Calculated properties

r2SCAN with HSE06 band edges gives the point defect Sn_Ge in Ge1 O16 Sn7 (Immm) (growth conditions giving the lowest defect formation energy) (remark: Its formation energy is below zero at every Fermi level, so either the crystal takes up this defect in bulk, or a competing phase that would limit it isn't listed) a formation energy with Fermi level at valence band top (charge 0) of -0.34 eV.